Computed values

Task: estimate the PBEsol, harmonic result for tetragonal As3 Cd4 K1 (P4/mmm, no. 123) (element: K).
Answer: edge ratio ν_high/ν_low of the lowest-frequency vibrational band gap calculated with PBEsol (1 if no gap opens) 1, PBEsol zero-point energy 18.6 meV atom⁻¹, phonon entropy at 298 K calculated with the PBEsol functional 376.8 J/(mol K), PBEsol harmonic phonon heat capacity C_V at 298 K 195.2 J/(mol K), phonon band centre of the K sublattice (DFT-PBEsol) 71 cm^-1 and one-dimensional root mean square displacement of potassium atoms at 298 K (PBEsol) 0.223 Å